Q: What does PET-OMat-S (machine-learned potential) give for AgInZrTe₃ [#11]?
A: The unit cell volume is 364.9 Å³, the number of atoms in the cell is 12 and the volume per atom is 30.41 Å³.

Task: estimate the MACE-MPA-0 (machine-learned potential) result for In₁₂P₆BiSb₄As [#8].
Answer: unit cell volume (Z = 2) 1482 Å³

Q: What does PET-MAD-S 1.6 (machine-learned potential) give for YPd₂Sn₂ [#139]?
A: The unit cell volume (10 atoms) is 218.3 Å³ and the volume per atom is 21.83 Å³.

Q: What does r2SCAN+rVV10 give for Sb(BF₄)F₄ [#14]?
A: The unit cell volume is 499.6 Å³, the number of atoms in the cell is 40 and the volume per atom is 12.49 Å³.